Computed values

Crystal  Symmetry  Theory  Result
cubic Sr1 Te2  Pa3̄, cubic  r²SCAN+rVV10  conventional cell volume 484.2 Å³; number of atoms in the cell 12
Ti2TaSn  P42/mmc  DFT-HSE06  unit cell volume (8 atoms) 144.3 Å³
tetragonal Ba1 O9 Sr2 Zr3  P4/mmm, tetragonal  DFT-HSE06  unit cell volume (Z = 1) 215.2 Å³
cubic C1 Fe2 Ir1 Ta3  Fd3̄m, cubic  DFT-PBE  unit-cell volume 1514 Å³; number of atoms in the cell 112
orthorhombic Nb1 O4 Sb1  Pnna, orthorhombic  DFT-r2SCAN  cell volume V (24 atoms) 331.7 Å³
Nb2S  P4/nmm  DFT-r2SCAN  unit cell volume 105.1 Å³; number of formula units Z 2
hexagonal hafnium diboride  -  DFT-r2SCAN  unit cell volume 29.64 Å³; number of formula units Z 1; volume per atom 9.881 Å³
cubic Cu3 Ni1 Te4  P4̄3m, cubic  DFT-HSE06  unit cell volume (Z = 1) 195.5 Å³
monoclinic Rh3 Si4 Ta3 W2  Pm, monoclinic  DFT-r2SCAN  cell volume V (12 atoms) 175.4 Å³
BaSbTe3  P21/c  DFT-r2SCAN  cell volume 744.2 Å³; number of atoms in the cell 20
cubic cesium manganese iodide  Pm3̄m, cubic  DFT-HSE06  unit cell volume (5 atoms) 200.3 Å³; volume per atom 40.06 Å³
LiBa2Sn  Pnma  DFT-r2SCAN  unit-cell volume (Z = 4) 599.2 Å³; volume per atom 37.45 Å³
YGe3  Cmcm  DFT-r2SCAN  volume of the unit cell 330.8 Å³; number of formula units Z 4; volume per atom 20.68 Å³
cubic Bi1 Rh1 Th1  F4̄3m, cubic  r²SCAN+rVV10  conventional cell volume (12 atoms) 309.5 Å³; volume per atom 25.79 Å³
high-temperature tetragonal niobium oxyphosphate  -  DFT-r2SCAN  cell volume V 170.0 Å³; number of atoms in the cell 14; volume per atom 12.14 Å³
LaCo2AlO5  C2/c  r²SCAN+U  unit-cell volume (108 atoms) 1156 Å³
monoclinic Cu2 F7 Na1 V1  C2/m, monoclinic  PBE+U  volume of the conventional unit cell 297.4 Å³; number of atoms in the cell 22; volume per atom 13.52 Å³
Ga2SeS  P-6m2  PBE+D3(BJ)  unit cell volume 185.9 Å³; number of formula units Z 2
Ba2PI  R-3m  PET-OMat-S (machine-learned potential)  cell volume (hexagonal axes, Z = 3) 497.3 Å³; volume per atom 41.45 Å³
MgHfSi2O7  C2  DFT-r2SCAN  unit cell volume 250.1 Å³; number of atoms in the cell 22
rhombohedral Bi6 O8 S1  R3̄, rhombohedral  DFT-r2SCAN  conventional cell volume (hexagonal axes) 841.1 Å³; number of formula units Z 3
Sr3Ca  P63/mmc  PET-OMAD-S (machine-learned potential)  cell volume 391.7 Å³; number of formula units Z 2; volume per atom 48.96 Å³
rhombohedral B1 Ga1 In2 N4  R3m, rhombohedral  DFT-PBEsol  unit cell volume (hexagonal axes) 288.4 Å³; number of atoms in the cell 24
orthorhombic As1 Cd2 Fr4 Sb3 Zn2  Imm2, orthorhombic  LC-ωPBE  unit cell volume (24 atoms) 888.1 Å³
cubic Ge1 Ti3  Pm3̄n, cubic  PET-OMat-S (machine-learned potential)  cell volume V (8 atoms) 128.4 Å³
rhombohedral O6 Sc2 Sr1 Zr1  R32, rhombohedral  rigid-ion Morse (force field)  cell volume V (hexagonal axes, 30 atoms) 382.9 Å³
trigonal K3 Na1 O8 Ru2  P3̄m1, trigonal  DFT-r2SCAN  volume of the unit cell 231.8 Å³; number of formula units Z 1; volume per atom 16.56 Å³
Ag2CuSn  P3m1  MACE-MPA-0 (machine-learned potential)  volume of the unit cell (4 atoms) 75.38 Å³; volume per atom 18.85 Å³
tetragonal Al3 Ru1 Sc12  P4/mmm, tetragonal  DFT-r2SCAN  cell volume 342.4 Å³; number of atoms in the cell 16
trigonal Li1 Pt1 Te2  P3̄m1, trigonal  r²SCAN+rVV10  unit cell volume (4 atoms) 88.24 Å³
triclinic Al2 Mg3 N8 P2 Zn1  P1, triclinic  PET-OMat-S (machine-learned potential)  unit-cell volume 174.6 Å³; number of formula units Z 1
Ti2NbN4  P-3m1  DFT-r2SCAN  unit cell volume 69.23 Å³; number of formula units Z 1; volume per atom 9.890 Å³